First-principles data

r2SCAN meta-GGA gives Sr2C3 in Fdd2 a unit cell volume (40 atoms) of 755.2 Å³ and a volume per atom of 18.88 Å³.

PET-OMat-S (machine-learned potential) gives Au<sub>3</sub>Ni in I4/mmm, no. 139 a unit cell volume of 129.3 Å³ and a number of formula units Z of 2.